Simulation summary

formula	space group	method	result
Ca3Fe2Sn7	Cmmm	r²SCAN	unit cell volume (Z = 2) 602.4 Å³
CaNiSi	Pnma	GGA-PBEsol	volume of the unit cell 198.4 Å³; number of formula units Z 4; volume per atom 16.53 Å³
zirconium orthosilicate (ZrSiO4)	P2	MACE-MPA-0 (machine-learned potential)	unit cell volume (Z = 3) 310.1 Å³
wurtzite zinc(II) sulfide	P63mc	B3LYP	unit cell volume (4 atoms) 83.12 Å³
CdAu2Al	P4/mmm	GGA-PBEsol	unit-cell volume 69.26 Å³; number of formula units Z 1
Na2CuF4	I4/mmm	r²SCAN	cell volume V 173.2 Å³; number of atoms in the cell 14
RuCrCN	P63mc	r²SCAN	unit cell volume 73.41 Å³; number of formula units Z 2
MoPtTe4	P-3m1	r2SCAN+rVV10	conventional cell volume (Z = 1) 158.8 Å³
BiHfTaO6	P312	r²SCAN	unit cell volume (9 atoms) 123.6 Å³
RbLi2YCl6	R-3	r2SCAN+rVV10	unit cell volume (hexagonal axes, 30 atoms) 855.0 Å³; volume per atom 28.50 Å³
caesium silver bismuth chloride double perovskite	-	HSE	unit cell volume 1296 Å³; number of formula units Z 4
Sc8Zr2MgZn	I4/mmm	r2SCAN+SOC	unit cell volume 557.2 Å³; number of formula units Z 2; volume per atom 23.22 Å³